* zinc-blende CuCl (F4̄3m): DFT (LDA) conventional cell volume (8 atoms) 142.0 Å³, volume per atom 17.75 Å³
* GeRuS (Pmn21): r²SCAN+rVV10 conventional cell volume (Z = 2) 94.74 Å³
* YC (F4̄3m): DFT-HSE06 conventional cell volume (8 atoms) 160.2 Å³, volume per atom 20.02 Å³
* MgCu₂SnTe₃Se (Cm): vdW-DF-cx conventional cell volume 457.1 Å³, number of formula units Z 2
* NiAs-type VP (P63/mmc): r²SCAN+rVV10 conventional cell volume (Z = 2) 55.36 Å³
* Ho₂Re₃Si₅ (P4/mnc): DFT-r2SCAN conventional cell volume 655.2 Å³, number of atoms in the cell 40
* WOsB (Ima2): DFT-r2SCAN conventional cell volume 140.4 Å³, number of formula units Z 4, volume per atom 11.70 Å³
* K₂OsNbO₆ (Fm3̄m): r²SCAN+rVV10 conventional cell volume 486.4 Å³, number of atoms in the cell 40, volume per atom 12.16 Å³
* W₃HfS₈ (P6̄m2): PBE+D3(BJ) conventional cell volume (12 atoms) 219.1 Å³, volume per atom 18.26 Å³
* Lu₂CoAl₃ (P6₃/mmc): DFT-PBE conventional cell volume (Z = 2) 215.6 Å³
* KBa₃CuTe₄ (R3m): r²SCANh conventional cell volume (hexagonal axes, Z = 3) 1063 Å³, volume per atom 39.37 Å³
* KMn2FeS4 (C2/m): DFT-r2SCAN conventional cell volume 734.7 Å³, number of atoms in the cell 32, volume per atom 22.96 Å³
* NbVB₈ (C2/m): DFT-r2SCAN conventional cell volume 170.1 Å³, number of formula units Z 2
* dolomite-type MgB₂SnO₆: DFT-PBE conventional cell volume (hexagonal axes) 298.1 Å³, number of atoms in the cell 30
* GeSbAs₂ (Cm): SG4 (remark: doubtful: it relaxed to a cell whose proportions differ from the given one's by over 8%) conventional cell volume 173.1 Å³, number of atoms in the cell 8
* Hf₅Pb₂B₈ (R3̄m): DFT-r2SCAN conventional cell volume (hexagonal axes) 594.0 Å³, number of formula units Z 3, volume per atom 13.20 Å³
* SrSnS3 (Pnma): HSE06+D3 conventional cell volume 432.6 Å³, number of formula units Z 4, volume per atom 21.63 Å³
* Nb₂AsP (P6̄m2): DFT-r2SCAN conventional cell volume 67.15 Å³, number of formula units Z 1
* Ni₆Ir (C2/m): DFT-r2SCAN conventional cell volume (42 atoms) 469.6 Å³
* NbGe₅ (P2): DFT-r2SCAN conventional cell volume 1428 Å³, number of atoms in the cell 72
* CaNiGa₂ (Cmcm): DFT-r2SCAN conventional cell volume (Z = 4) 287.5 Å³, volume per atom 17.97 Å³
* L12 Zr₃Al: DFT-r2SCAN conventional cell volume (4 atoms) 83.84 Å³
* ScAlN2 (Pmmm): DFT-r2SCAN conventional cell volume 118.9 Å³, number of formula units Z 3, volume per atom 9.906 Å³
* LaMnCuIr₂As₁₂ (P1̄): DFT-PBE conventional cell volume (17 atoms) 318.8 Å³, volume per atom 18.76 Å³